Computed values

According to MACE-MPA-0 (machine-learned potential), Ag1 Bi1 [Cmcm] (remark: doubtful: it relaxed to a cell whose proportions differ from the given one's by over 8%) has a cell volume V (Z = 4) of 199.4 Å³.
At the r2SCAN+U level, double perovskite LiLa2MoO6 shows a volume of the unit cell of 252.4 Å³ and a number of formula units Z of 2.
At the HSE06 level, Fe2 In1 Pb1 [Imm2] shows a unit cell volume of 485.9 Å³ and a number of formula units Z of 6.
At the EAM (force field) level, Al2 Cu1 Ti1 [P-6m2] shows a unit cell volume of 63.99 Å³ and a number of atoms in the cell of 4.